Computed values

* Pb3SnTe4 (Pm-3m), electrons: HSE06 with spin–orbit coupling max. power factor/τ (T = 300 K) 4.8 ×10¹⁰ W/(m K² s), max. power factor/τ (T = 600 K) 19 ×10¹⁰ W/(m K² s), max. power factor/τ (T = 900 K) 44 ×10¹⁰ W/(m K² s)
* In2Te2S (#109), electrons as charge carriers: HSE06 with spin–orbit coupling max. power factor/τ (T = 300 K) 12 ×10¹⁰ W/(m K² s), max. power factor/τ (T = 600 K) 28 ×10¹⁰ W/(m K² s), max. power factor/τ (T = 900 K) 39 ×10¹⁰ W/(m K² s)